Computed values

According to r²SCAN, intermetallic Ba$_2$Ag$_3$Al in Fmmm has a magnetisation of 0.021 T and a spin polarisation at Fermi level of -9 %.
At the HSE06 level, KBO$_2$ in R$\bar{3}$c shows a theoretical band gap of 6.13 eV.
At the r²SCAN level, intermetallic La$_2$CoInGa in P4/mmm shows a unscreened plasma energy of free electrons of 3.44 eV, a least unscreened plasma energy over polarisations of 2.82 eV, a lowest plasmon of 12.12 eV, a plasmonic quality −ε1/ε2 at 633 nm of 0.11, a sunlight absorbed by an opaque piece of 39 % and a daylight through a 10 nm film of 25 %.
According to HSE06, silver gold telluride (AgAuTe$_2$) in P4/mmm has a theoretical band gap with spin-orbit coupling of 0.00 eV.